Computed values

r2SCAN run on Hf3TaSiGe in Ama2 finished: volume of the conventional unit cell = 434.2 Å³, number of formula units Z = 4
r²SCAN+D4 run on NH4PI4 in P-1 finished: cell volume V = 529.8 Å³, number of formula units Z = 2, volume per atom = 26.49 Å³